[r2SCAN] Ba₂Bi₂NiO₁₂Te₂ [#148] (remark: another spin order may be lower): magnetic moment = 2.00 μB per formula unit
[r2SCAN+rVV10] BaSrHfZrO6 [F-43m]: net magnetic moment = 0.00 μB per formula unit
[r2SCAN+rVV10] O₁₃Pb₄Sb₂Ti₂ [#1]: total magnetic moment = 0.00 μB/formula unit
[PBE] Al₂Co₆Hg₃ [#193] (remark: another spin order may be lower): total spin moment per formula unit = 9.49 μB
[r2SCAN] AlNi₁₈O₃₈ [#147]: magnetic moment per formula unit = 0.00 μB
[r2SCAN] GdScCu4 [Pnnm] (remark: another spin order may be lower): magnetic moment = 7.40 μB per formula unit
[r2SCAN] ZnMnO2 [R-3m]: magnetic moment = 0.00 μB per formula unit
[r2SCAN+U] CrO₅Si₂ [#51]: net magnetic moment = 0.00 μB per formula unit
[r2SCAN+rVV10] AlI3 [Imm2]: magnetic moment = 0.00 μB/formula unit
[r2SCAN] BaLa₃Ni₂O₈ [#38]: net moment = 3.00 μB/formula unit
[r2SCAN] Zr4Co7Sn4 [P-43m]: magnetic moment per formula unit = 6.69 μB
[r2SCAN] CoNbRu [#194]: total spin moment per formula unit = 0.00 μB
[PBEsol] BCo₂ [#140]: magnetic moment = 1.8 μB per formula unit
[r2SCAN] K₃La₂S₆Tb [#12] (remark: another spin order may be lower): magnetic moment = 6.0 μB per formula unit
[r2SCAN] CoNa₄O₈P₂ [#2] (remark: another spin order may be lower): magnetic moment = 3.0 μB/formula unit
[vdW-DF-cx] L12 IrMn₃ [#221]: net moment = 1.27 μB/formula unit
[r2SCAN+U] Co₂NiO₆Sr [#63]: net magnetic moment = 0.00 μB/formula unit
[r2SCAN+U] Ca₃Fe₅O₁₂ [#146]: magnetic moment per formula unit = 12.0 μB
[r2SCAN+rVV10] MgO₄Ti₂ spinel [#227] (remark: other calculations of this phase find no net moment): net magnetic moment = 1.91 μB/formula unit
[r2SCAN] CuMoC₂O₄NH₅ [#2]: magnetic moment = 0.00 μB/formula unit
[HSE06] chalcopyrite-type CuN₂P: total spin moment per formula unit = 0.00 μB
[r2SCAN] InNY₃ [#63] (remark: the magnetic order is undecided): total spin moment per formula unit = 0.00 μB
[r2SCAN] HfNbN2 [P63/mmc]: total spin moment per formula unit = 0.00 μB
[PBE+U] Eu2Re15Ge2 [R-3m] (remark: another spin order may be lower): total magnetic moment = 14.12 μB per formula unit
[PBEsol] B2 CoFe [#221]: magnetic moment = 4.45 μB/formula unit
[r2SCAN+rVV10] ZnAmCl4 [I41/a]: total spin moment = 0.00 μB per formula unit
[r2SCAN+rVV10] Bi₅CsTi₂Zn [#65] (remark: the magnetic order is undecided): magnetic moment = 0.00 μB per formula unit
[PBE] Cu₃Ni₂ [#166] (remark: other calculations of this phase find no net moment): magnetic moment = 0.71 μB/formula unit
[r2SCAN] BeK₂S₂ [#14]: magnetic moment per formula unit = 0.00 μB
[r2SCAN] Lu7Y2Pd5Cu2 [P4mm] (remark: the magnetic order is undecided): magnetic moment = 0.62 μB/formula unit
[HSE06+D3] GaS [#166]: magnetic moment = 0.00 μB per formula unit
[r2SCAN] SnClF3 [I41/a]: magnetic moment per formula unit = 0.00 μB